Ti4MoWC4 (Pm) | r2SCAN+rVV10 | electronic DOS in a window of about ±0.2 eV centered on the Fermi energy 0.275 states/eV per atom
CsP7(010) surface (Pbcm, #57), P termination above 2 P, from the bulk band edges | HSE | conduction band minimum below the vacuum level 3.15 eV
CdZnSi2O6 (P3m1, #156) | MACE-MPA-0 (machine-learned potential) (remark: without LO-TO splitting) | top zone-centre optical mode 947 1/cm
RbNaAgCl3 (P2_1/m, #11) | r2SCAN+rVV10 | energy above hull (E_hull) 44 meV atom⁻¹ | atomisation energy per atom 3.17 eV per atom | volumetric mass density 3.38 g cm⁻³
rubidium thulium double tungstate (RbTmW2O8) (P-3m1, #164) | HSE | volumetric mass density 5.14 g cm⁻³ | energy relative to competing phases -14 meV atom⁻¹
Nb4Ni2N (Fd-3m, #227) | r²SCAN (remark: metallic, and in good metals electrons carry most of the heat) | κe (Wiedemann–Franz, 300 K) 7.7 W m⁻¹ K⁻¹ | ratio of bulk modulus to shear modulus 2.07 | P-wave velocity VP 6.67 km s⁻¹ | transverse elastic wave velocity vt 3.61 km s⁻¹ | average elastic wave velocity vm 4.03 km s⁻¹ | θ_Debye 499 K | minimum lattice thermal conductivity 1.3 W m⁻¹ K⁻¹
2H delafossite silver cobalt oxide | r2SCAN+U | pressure dependence ∂νi/∂P of the highest-frequency vibration 4.7 cm-1/GPa | mode Grüneisen parameter γ(ω_max) 1.27 | minimum mode Grüneisen parameter for frequencies at or above 50 cm-1 -0.8 | bulk modulus of elasticity 185 GPa
Hf4InGe (Cmmm, #65) | r²SCAN | ΔEf -0.28 eV per atom
Li3TbHo2Se6 (C2/m, #12) | r2SCAN shifted to the HSE06 gap | RI (long-wavelength limit) 2.47 | electronic dielectric constant 6.10 | real part of the complex refractive index at 589 nm 2.64 | long-wavelength Δn 0.109 | birefringence at 589 nm 0.150 | lowest photon energy with direct absorption coefficient α_dir ≥ 1 μm⁻¹ 3.51 eV
Ti5Si3C (P6_3/mcm, #193) | r²SCAN (remark: metallic, and in good metals electrons carry most of the heat) | κe (Wiedemann–Franz, 300 K) 12 W m⁻¹ K⁻¹ | ratio of bulk modulus to shear modulus 1.35 | P-wave velocity VP 8.43 km s⁻¹ | transverse elastic wave velocity vt 5.14 km s⁻¹ | average elastic wave velocity vm 5.68 km s⁻¹ | θ_Debye 705 K | minimum lattice thermal conductivity 1.8 W m⁻¹ K⁻¹
La2Cr3O12 (Fddd, #70) | r²SCAN | energy above hull (E_hull) 0.0 meV atom⁻¹ | atomisation energy per atom 5.58 eV per atom | volumetric mass density 3.87 g cm⁻³
Tl2AgPdCl6 (I4/m, #87) | r2SCAN+rVV10 | mean atomic volume 24.5 Å³/atom
TaRuAs (F-43m, #216), (111) plane strained biaxially by +1.5% | PBEsol+DMFT | largest screened d-shell local moment in the paramagnetic phase 0.000 μ_B | maximum instantaneous local moment of a d shell 1.455 μ_B
Y2Co5GaB2 (P4/mbm, #127) | r²SCAN | Y 4d projected DOS at the Fermi level (states/eV per Y atom) 0.27 | Co 3d projected DOS at the Fermi level (states/eV per Co atom) 0.32 | Ga 4s projected DOS at the Fermi level (states/eV per Ga atom) 0.009 | Ga 4p projected DOS at the Fermi level (states/eV per Ga atom) 0.081 | B 2p projected DOS at the Fermi level (states/eV per B atom) 0.14
SiO2(10-10) [P3_221] on TiAl(101) [P4/mmm] | r2SCAN+rVV10 (remark: this method missed its lab check) | zero-frequency relative permittivity of the film in the normal direction 4.60
K2Na2TeS (P4mm, #99) | r2SCAN+rVV10 | E(VB) − E(VB−1) 0.00 eV
Rb6Si10O23 (Amm2, #38) | r²SCAN (remark: signs depend on the cell's orientation) | electronic EO coefficient r42^el 0.44 pm/V | electronic EO coefficient r33^el -0.33 pm/V | electronic EO coefficient r23^el 0.44 pm/V | electronic EO coefficient r51^el -0.18 pm/V | electronic EO coefficient r13^el -0.18 pm/V
K3CrRh2Se6 (C2/m, #12) | r²SCAN | average net Bader charge per K atom 0.78 e | average net Bader charge per Cr atom 1.26 e | average net Bader charge per Rh atom 0.39 e | average net Bader charge per Se atom -0.73 e
ZnIn3PTe4 (P1, #1) | HSE | mean atomic volume 32.2 Å³/atom
double perovskite Sr2LuNbO6 | r²SCAN | E(VB) − E(VB−1) 0.00 eV
InBiO4 (Cmmm, #65), (001) plane strained biaxially by +1.5% | vdW-DF3-opt1 | lowest q = 0 optical phonon frequency ν_opt (minus sign if imaginary) 50.18 1/cm
V3Au (Cmmm, #65) | GGA-PBEsol | room-temperature resistivity 40.4 μΩ·cm
Pd2ZnAl (Fm-3m) | GGA-PBEsol | electronic DOS in a window of about ±0.4 eV centered on the Fermi energy 0.375 states/eV per atom | highest Γ-point phonon frequency of the simulation cell 289.6 1/cm
Ca2ZnPtO6 (P2_1/c, #14) | r²SCAN | N(EF) including spin-orbit coupling 0.34 per eV per atom | cohesive energy Ec including the spin-orbit interaction 4.62 eV per atom